First-principles data

Task: estimate the HSEsol result for Cs12Pb11SnBr24Cl12 (C2/m, No. 12).
Answer: formation energy from the elements -1.5 eV atom⁻¹

Task: estimate the r2SCAN result for Pd25Ge9 (P-3) (at 300 K).
Answer: upper cut-off frequency enclosing 50% of the integrated spectral thermal conductivity κ(ω) for 100 nm grains 36 cm⁻¹ and upper cut-off frequency enclosing 90% of the integrated spectral thermal conductivity κ(ω) for 100 nm grains 130 cm⁻¹

Task: estimate the r2SCAN+rVV10 with HSE06 band edges result for Fm-3m Mg2Ge(111) on Fd-3m Ge(111).
Answer: E_v(Mg2Ge) - E_v(Ge) -0.459 eV and E_c(Mg2Ge) - E_c(Ge) -0.708 eV

Task: estimate the r2SCAN+rVV10 with HSE06 band edges result for the Zr5Ge3 (10-10) (P6_3/mcm)/Cs2PtC2 (10-10) (P-3m1) interface (remark: this method failed a lab check: a barrier's change between two metals on one substrate).
Answer: Schottky barrier to the conduction band 1.48 eV and Schottky barrier to the valence band 0.04 eV